Simulation summary

titanium tin platinum selenide (TiSn2Pt2Se10) (P3m1, #156), Nb(Pt) (site 1 of 2), sublattice concentration 1/6
functional: HSE06
remark: doubtful
total magnetization of the cell: 1 Bohr magnetons

indium fluoride (InF3) (R-3c, #167)
functional: r2SCAN
average Bader volume per In atom: 11.1 Å³
average Bader volume per F atom: 15.9 Å³